Computed values

Task: estimate the r²SCAN+rVV10 result for Cl5 P4 S6 Ta1 (space group P-1).
Answer: effective mass of electrons 6.90 m_e

Q: What does r²SCAN+SOC give for hole carriers in Al2 As2 Ga2 O9 (space group Pbam)?
A: The maximum PF/τ at room temperature is 21 ×10¹⁰ W/(m K² s), the maximum PF/τ at 600 K is 28 ×10¹⁰ W/(m K² s) and the maximum PF/τ at 900 K is 28 ×10¹⁰ W/(m K² s).

Task: estimate the DFT (LDA) result for Pd1 Sn4 (space group Ccce) (remark: doubtful).
Answer: DOS within ~0.2 eV of E_F 0.422 states/eV per atom

Task: estimate the DFT-r2SCAN result for V2Pd9Pt (space group P4/mmm).
Answer: magnetic moment 0.00 μB/atom